DFT results

r2SCAN predicts that NbPt12In3 (P4/mmm, No. 123) has an orbital-resolved DOS at E_F for Nb 4d (eV⁻¹ per Nb atom) of 0.23, an orbital-resolved DOS at E_F for Pt 5d (eV⁻¹ per Pt atom) of 0.61, an orbital-resolved DOS at E_F for In 5s (eV⁻¹ per In atom) of 0.085 and an orbital-resolved DOS at E_F for In 5p (eV⁻¹ per In atom) of 0.063.
r2SCAN gives Au5Zn2 (Ibam, No. 72) an orbital-resolved DOS at E_F for Au 5d (eV⁻¹ per Au atom) of 0.059 and an orbital-resolved DOS at E_F for Zn 3d (eV⁻¹ per Zn atom) of 0.005.
r2SCAN gives ZnSn4 (I4/mmm, No. 139) an orbital-resolved DOS at E_F for Zn 3d (eV⁻¹ per Zn atom) of 0.018, an orbital-resolved DOS at E_F for Sn 5s (eV⁻¹ per Sn atom) of 0.083 and an orbital-resolved DOS at E_F for Sn 5p (eV⁻¹ per Sn atom) of 0.43.
r2SCAN predicts that V5Mo6Al (Cmmm) has an orbital-resolved DOS at E_F for V 3d (eV⁻¹ per V atom) of 0.98, an orbital-resolved DOS at E_F for Mo 4d (eV⁻¹ per Mo atom) of 0.56 and an orbital-resolved DOS at E_F for Al 3p (eV⁻¹ per Al atom) of 0.27.